| Crystal | Symmetry | Functional | Result |
|---|---|---|---|
| baddeleyite TiO2 | - | PET-MAD-S 1.6 (machine-learned potential) | unit cell volume 117.7 Å³; number of formula units Z 4; volume per atom 9.808 Å³ |
| Ga2RuO6 | Pbcn | r2SCAN meta-GGA | cell volume V (Z = 4) 360.7 Å³ |
| Ga4P3Sb | Amm2 | DFT-LDA | unit cell volume (16 atoms) 345.0 Å³ |
| Li2Cu2O3 | I41/amd | r2SCAN meta-GGA | conventional cell volume 328.5 Å³; number of atoms in the cell 28 |
| CaSbI | Fmmm | DFT (PBE) | unit-cell volume (24 atoms) 818.7 Å³; volume per atom 34.11 Å³ |
| Ti3MoC4 | R-3m | SevenNet-0 (machine-learned potential) | unit cell volume (hexagonal axes, Z = 3) 245.5 Å³; volume per atom 10.23 Å³ |
| nine-layer rhombohedral BaRuO3 | - | vdW-DF3-opt1 | cell volume V (hexagonal axes, Z = 9) 607.1 Å³; volume per atom 13.49 Å³ |
| NaBi3O4I2 | Amm2 | r2SCAN meta-GGA | volume of the conventional unit cell (Z = 2) 431.4 Å³; volume per atom 21.57 Å³ |